Simulation summary

Crystal; Space group; Functional; Result
HoBi2O4Cl; P4/mmm; SevenNet-0 (machine-learned potential); heat of formation -2.10 eV atom⁻¹
BaPd6As4; P-6m2; DFT (r2SCAN); "imaginary part of the interband dielectric function at 0.5 eV 95; imaginary part of the interband dielectric function at 0.75 eV 46; imaginary part of the interband dielectric function at 1 eV 32; imaginary part of the interband dielectric function at 1.25 eV 27; imaginary part of the interband dielectric function at 1.5 eV 19; imaginary part of the interband dielectric function at 2 eV 11"
Zr3Ru2Au; P4/mmm; DFT (r2SCAN); B_0 171 GPa
LaAgInGa2; I-4m2; DFT (r2SCAN); "ratio of absorption cross-section to particle volume for a small sphere suspended in water at wavelengths of 400 to 700 nm 13 μm²/μm³; ratio of absorption cross-section to particle volume for a small sphere suspended in water at wavelengths of 700 to 1350 nm 5.2 μm²/μm³"